Simulation summary

Compound, Symmetry, Theory, Isotropic shear modulus μ (Hill approximation) [GPa], VRH Young's modulus [GPa], Elastic modulus C11 [GPa], Elastic modulus C12 [GPa], Elastic modulus C13 [GPa], Elastic modulus C33 [GPa]
Co₃CuRu, R3m, PET-OMat-S (machine-learned potential), 91.94, 237.2, 355.6, 136.3, 95.97, 333.2